When Ba2Ca4SeS5 (C2/m) is calculated with PBEsol, the unit-cell volume is 628.2 Å³ and the number of atoms in the cell is 24. When SrY2NiO5 (Pna2_1, orthorhombic) is calculated with r²SCAN+U, the unit-cell volume (36 atoms) is 476.3 Å³. When ZrTiCu2 (Cm, monoclinic) is calculated with PBEsol, the unit-cell volume is 367.5 Å³ and the number of formula units Z is 6. When Fe2In2Th4GeAsO10 (P4mm, tetragonal) is calculated with r2SCAN, the unit-cell volume is 660.8 Å³ and the number of formula units Z is 2.